Simulation summary

We ran r2SCAN meta-GGA on B1 tantalum(IV) carbide and found that its Young's modulus of a randomly oriented polycrystal is 568 GPa, its ν_iso is 0.224, its C11 is 755 GPa, its C12 is 136 GPa, its C13 is 136 GPa and its C33 is 755 GPa. As measured, it has a Young's modulus of 560 GPa, a Poisson's ratio of 0.24 (face centered cubic), a C11 of 550 GPa (B1, single crystal, neutron data) and a C12 of 150 GPa (B1, single crystal, neutron data).